Computed values

crystal  space group  method  remark  result
KLiZnSbP  P4/nmm  rev-vdW-DF2  -  magnetic moment per formula unit 0.00 μB
TlZnCrF6  P312  r²SCAN+U  -  M$_{tot}$ 3.00 μB per formula unit
ClI$_2$Mo  Amm2  r²SCAN+rVV10  -  magnetic moment 0.00 μB per formula unit
beryllium manganese aluminum oxide (BeMnAlO4)  Imma  r²SCAN+U  -  net magnetic moment 0.00 μB/formula unit
Bi$_2$CoO$_6$Ti  P2$_1$/c  r²SCAN+U  -  magnetic moment 0.00 μB per formula unit
BaPdSe2  I-42d  PBE  -  total spin moment per formula unit 0.00 μB
Cr2Te2O9  Fdd2  PBE+U  another spin order may be lower  total magnetic moment per formula unit 2.00 Bohr magnetons
CoNi$_2$S$_6$  C2/m  r²SCAN+rVV10  -  total spin moment per formula unit 0.00 μB
Be$_2$Ca$_3$Ni$_2$P$_4$  P$\bar{3}$m1  r²SCAN  -  magnetic moment per formula unit 0.00 μB
MnPt$_7$  I4/mmm  AM05  another spin order may be lower  magnetic moment 4.34 μB per formula unit
PbMoF6  P312  LAK  another spin order may be lower  M$_{tot}$ 2.0 μB per formula unit
As$_3$Cr$_4$Na$_4$P  Pmm2  PBEsol  another spin order may be lower  magnetic moment 8.96 μB per formula unit
AgPO$_3$ (silver metaphosphate)  R3  PBE  -  M$_{tot}$ 0.00 μB per formula unit
FeCu2Pt  P4/mmm  HSE06  another spin order may be lower  magnetic moment 3.83 μB/formula unit
CrHf$_2$N$_4$Ti  Cmmm  SOGGA11  another spin order may be lower  total magnetic moment 1.39 μB per formula unit
Sc2SbTe  P63/mmc  r²SCAN  -  magnetic moment 0.00 μB per formula unit
Cs$_2$KO$_4$Ru  I$\bar{4}$  r²SCAN  -  net magnetic moment 0.00 μB per formula unit
Bi$_8$F$_6$Si  P1  r²SCAN  -  net moment per formula unit 0.00 μB
Cu2Sb-type manganese aluminum germanide  P4/nmm  LDA  -  magnetic moment 1.66 μB per formula unit
Cr$_2$Te$_4$Tl  R$\bar{3}$m  r²SCAN+rVV10  -  magnetic moment 0.00 μB per formula unit
GeSbZr  P4/nmm  r²SCAN  -  net moment 0.00 μB/formula unit
Ag$_2$Ni$_3$O$_8$Ta  R$\bar{3}$m  PBE+U  another spin order may be lower  net magnetic moment 3.00 μB/formula unit
CdCuF$_6$Rb  Imma  r²SCAN  -  magnetic moment 0.00 μB per formula unit
SrZrO$_3$ (SZO)  R$\bar{3}$c  r²SCAN  -  magnetic moment per formula unit 0.00 μB
BC$_3$PSi$_3$  P3m1  r²SCAN  -  magnetic moment 0.00 μB per formula unit
KNa$_2$Sb  Fm$\bar{3}$m  PBE  -  magnetic moment per formula unit 0.00 μB
B$_3$BeMn$_4$  Pm  r²SCAN  -  net magnetic moment 8.86 μB per formula unit
ScTe$_2$Tl  I4/mcm  r²SCAN+rVV10  -  magnetic moment per formula unit 0.00 μB
Sc2MoS  R-3m  PBEsol  another spin order may be lower  magnetic moment 0.57 μB/formula unit
HfMnIr2Co2Al2  P-4m2  WC  -  magnetic moment 5.00 μB per formula unit
TlFeF3  Cmmm  r²SCAN+U  -  total spin moment per formula unit 0.00 μB
RhTaO4  Cmmm  r²SCAN  -  M$_{tot}$ 0.00 μB per formula unit